At the r2SCAN level, ScCoSn (Pnma) shows a ΔH_f of -0.4 eV/atom. At the r2SCAN level, orthorhombic PbMg₂O₄ (No. 74) shows a bulk modulus K of 131 GPa.